DFT results

r²SCAN+U+rVV10 shifted to the HSE06 gap predicts that RbCrH2F6 (space group C2/c) has a direct absorption edge (α = 1 μm⁻¹) of 5.72 eV, a theoretical absorption onset relative to the band gap of 0.34 eV, a direct absorption edge (α = 10 μm⁻¹) of 8.29 eV, a direct contribution to the absorption coefficient at 589 nm of 0.00 per μm and an ideal solar conversion efficiency of a 0.5 micron thick PV cell without phonon-assisted absorption of 0.0 %. r²SCAN+rVV10 gives C$_{20}$H$_{28}$CuNa$_2$O$_{26}$ (space group C2/m, #12) a mass per unit volume of 1.86 g/cm3. HSE06 gives MnCaOSe (space group Cmc2$_1$, #36) an ion-clamped dielectric constant of 4.66, a refractive index (RI) of 2.16, a Δn of 0.125, a sub-bandgap reflectance of 0.134 and an electronic polarizability volume of 10.2 Å³ per formula unit. r²SCAN gives CuH (space group P63mc) an rms displacement of Cu along c at 298 K of 0.146 Å, a Cu RMS displacement ⊥ c at 298 K of 0.143 Å, an rms displacement of H along c at 298 K of 0.174 Å and a H RMS displacement ⊥ c at 298 K of 0.164 Å. r²SCAN with HSE06 band edges predicts that the point defect V$_{Ag}$ in GaAg$_2$BSe$_4$ (space group I$\bar{4}$, #82) (2c site (0, 0.5, 0.25), most favorable growth conditions for this defect) has a defect formation enthalpy with the Fermi energy at midgap of -0.15 eV. r²SCAN gives Ga$_2$MnBa$_4$S$_6$F$_4$ (space group Cmce, #64) a Curie–Weiss temperature of -12 K. r²SCAN+rVV10 gives PtSr$_2$As$_3$ (space group Fmmm, #69) a worst-axis ρ$_{0λ}$ of 111 ×10⁻¹⁶ Ω m². r²SCAN predicts that Ba2Au6GaSi2 (space group R-3m) has an absorption cross section per unit volume of a small sphere in water from 400 to 700 nm of 25 μm²/μm³ and an absorption cross section per unit volume of a small sphere in water from 700 to 1350 nm of 6.1 μm²/μm³. r²SCAN gives TcK$_3$O$_4$ (space group Pmn2$_1$, #31) an energy separation between the two highest valence bands of 0.04 eV. r²SCAN predicts that a film of crystalline Sc on a-HfSiO$_4$ (remark: a learned potential made the glass) has a metal work function after separation from the dielectric of 3.509 eV and a rigid work of separation of 3.023 J m⁻². r²SCAN + SOC gives Cu$_2$SiTe$_2$Se (space group Cmc2$_1$, #36) (remark: The undoped crystal's own electrons and holes change the coefficient by 10 μV/K or more up to 10¹⁹ per cm³ at 600 K and up to 10²⁰ at 900 K, and the second set's often at heavier doping and lower temperature too. Those values, of which some even have their sign reversed, hang on the gap, and on giving electrons and holes the same relaxation time. r2SCAN usually makes a gap too narrow. HSE06 gives these bands a gap of 0.94 eV) a σ$_c$/τ (undoped, 300 K) of 0.00034 ×10¹⁸ per Ω m s, a σ$_c$/τ (undoped, 600 K) of 0.11 ×10¹⁸ per Ω m s and a σ$_c$/τ (undoped, 900 K) of 0.96 ×10¹⁸ per Ω m s. r²SCAN+rVV10 gives H$_2$BOF$_3$ (space group P2$_1$/c, #14) a shortest H–O bond length of 0.98 Å and a shortest B–F bond length of 1.37 Å.